First-principles data

Task: estimate the PBEsol + SOC result for hexagonal Mg3Ir intermetallic (P63cm, #185).
Answer: resistivity at 300 K (a) 14 μΩ cm and resistivity at 300 K (c) 16 μΩ cm

Task: estimate the PBEsol result for tetragonal Fe8Ir intermetallic (I4/mmm, #139).
Answer: resistivity at 300 K (a) 11 μΩ cm and resistivity at 300 K (c) 12 μΩ cm

Task: estimate the r2SCAN result for BaCaAg4 (P6/mmm).
Answer: resistivity at 300 K (a) 11 μΩ cm and resistivity at 300 K (c) 32 μΩ cm

Q: What does r2SCAN give for LaRu2PN (Cmcm)?
A: The resistivity at 300 K (a) is 100 μΩ cm, the resistivity at 300 K (b) is 52 μΩ cm and the resistivity at 300 K (c) is 67 μΩ cm.

Q: What does r2SCAN give for CaYS2 (R-3m)?
A: The resistivity at 300 K (a) is 20 μΩ cm and the resistivity at 300 K (c) is 28 μΩ cm.

Q: What does r2SCAN give for MgPd7As2 (I4/mmm)?
A: The resistivity at 300 K (a) is 15 μΩ cm and the resistivity at 300 K (c) is 12 μΩ cm.

Task: estimate the PBEsol + SOC result for orthorhombic LaRhIr intermetallic (Imma, #74).
Answer: resistivity at 300 K (a) 61 μΩ cm, resistivity at 300 K (b) 68 μΩ cm and resistivity at 300 K (c) 71 μΩ cm

Q: What does r2SCAN give for Rh3Zn2Sn (P-3m1)?
A: The resistivity at 300 K (a) is 4.2 μΩ cm and the resistivity at 300 K (c) is 6.0 μΩ cm.

Task: estimate the r2SCAN result for hexagonal HfPtAl intermetallic (P-62m, #189).
Answer: resistivity at 300 K (a) 110 μΩ cm and resistivity at 300 K (c) 33 μΩ cm

Q: What does PBEsol + SOC give for tetragonal barium ruthenium iridium germanide (BaRuIrGe2) (I-4m2, #119)?
A: The resistivity at 300 K (a) is 35 μΩ cm and the resistivity at 300 K (c) is 14 μΩ cm.